Simulation summary

ordered Zn0.5Mg0.5S0.75Se0.25 in Pmm2, No. 25 was studied in DFT-LDA, where its volume of the unit cell equals 171.5 Å³, its number of atoms in the cell equals 8 and its volume per atom equals 21.44 Å³.

Within GGA-PBEsol, MgCdZnS3 (magnesium cadmium zinc sulfide) in P3m1, No. 156 is found to have a unit cell volume of 132.8 Å³ and a number of atoms in the cell of 6.